NbVS4 (Pm) by r2SCAN+rVV10 shifted to the HSE06 gap → refractive index at 589 nm nearly normal to the ab plane 2.87, RI at 589 nm (vibration direction 4° from a) 3.14, nb(589 nm) 3.61
K2Mg2SeS2 (C2/m) by r2SCAN+rVV10 shifted to the HSE06 gap → principal index of refraction at λ = 589 nm with vibration direction 26° from c 1.96, nb(589 nm) 1.97, RI at 589 nm (vibration direction 60° from a) 2.03